DFT results

[PET-OMat-S (machine-learned potential)] La5Ga in Cmmm: volume of the conventional unit cell = 389.7 Å³, number of formula units Z = 2
[DFT (r2SCAN)] Rb₂PbIn₂O₆ in C2/m: volume of the conventional unit cell (Z = 2) = 374.9 Å³
[DFT (r2SCAN)] YCuMgSe₃ in Cmcm: volume of the conventional unit cell = 525.1 Å³, number of formula units Z = 4
[hybrid DFT (HSE06)] LaZn₃Ga in I4mm: volume of the conventional unit cell = 199.2 Å³, number of formula units Z = 2
[DFT (PBEsol)] cubic Mg₂Ge: volume of the conventional unit cell (Z = 4) = 257.6 Å³
[r2SCAN+rVV10] C₁₁H₁₉NO₈ in P2₁: volume of the conventional unit cell = 641.9 Å³, number of atoms in the cell = 78, volume per atom = 8.230 Å³
[optB88-vdW] L12 YbIn₃: volume of the conventional unit cell = 100.4 Å³, number of formula units Z = 1
[rev-vdW-DF2] Sc₂ZrTe₄ in C2/m: volume of the conventional unit cell = 391.0 Å³, number of atoms in the cell = 14